{"formula": "intermetallic SrCaAgZn", "sg": "F-43m", "xc": "r2SCAN meta-GGA", "conventional cell volume [Å³]": 434.6, "number of formula units Z": 4}
{"formula": "Cu3Si (copper silicide)", "sg": "Fm-3m", "xc": "r2SCAN meta-GGA", "conventional cell volume [Å³]": 187.0, "number of atoms in the cell": 16}
{"formula": "LuFeNiB2C", "sg": "I-4m2", "xc": "DFT-LDA", "conventional cell volume (Z = 2) [Å³]": 120.5}
{"formula": "Ti4AlPbC2 (titanium aluminum lead carbide)", "sg": "P-6m2", "xc": "DFT (PBEsol)", "conventional cell volume (8 atoms) [Å³]": 115.1}
{"formula": "C28H22Cl4N2Pt", "sg": "P-1", "xc": "r2SCAN+rVV10", "conventional cell volume (Z = 1) [Å³]": 671.5, "volume per atom [Å³]": 11.78}
{"formula": "Fe3Co2Pd", "sg": "P-3m1", "xc": "EAM (force field)", "conventional cell volume (6 atoms) [Å³]": 71.69}
{"formula": "ScRh6Si3P", "sg": "P-6m2", "xc": "r2SCAN meta-GGA", "conventional cell volume (Z = 1) [Å³]": 153.9}
{"formula": "SrCuAl2Si", "sg": "C2", "xc": "DFT (PBEsol)", "remark": "doubtful: it relaxed to a cell whose proportions differ from the given one's by over 8%", "conventional cell volume (Z = 2) [Å³]": 188.9}
{"formula": "FrRbNaSb (francium rubidium sodium antimonide)", "sg": "P-3m1", "xc": "B1WC", "conventional cell volume (8 atoms) [Å³]": 345.9}
{"formula": "Li3Ge (lithium germanide)", "sg": "Fm-3m", "xc": "DFT (PBEsol)", "conventional cell volume [Å³]": 233.8, "number of formula units Z": 4}
{"formula": "PbSiAs2", "sg": "R3m", "xc": "PBE+D3(BJ)", "conventional cell volume (hexagonal axes, 12 atoms) [Å³]": 339.1}
{"formula": "Au3TaSe4 (gold tantalum selenide)", "sg": "Ima2", "xc": "PET-OMat-S (machine-learned potential)", "conventional cell volume [Å³]": 817.5, "number of atoms in the cell": 32, "volume per atom [Å³]": 25.55}
{"formula": "Zn2BeTe3 (zinc beryllium telluride)", "sg": "Cmc21", "xc": "r2SCAN+rVV10", "conventional cell volume (24 atoms) [Å³]": 625.4}
{"formula": "intermetallic ScPt2Cd", "sg": "Fm-3m", "xc": "revTPSS", "conventional cell volume (16 atoms) [Å³]": 273.1}
{"formula": "YCu3Zn2", "sg": "Cmmm", "xc": "HSE06 hybrid DFT", "conventional cell volume [Å³]": 190.7, "number of formula units Z": 2}
{"formula": "intermetallic ZrTi2Pt9", "sg": "P-3m1", "xc": "DFT (PBEsol)", "conventional cell volume (12 atoms) [Å³]": 182.5, "volume per atom [Å³]": 15.21}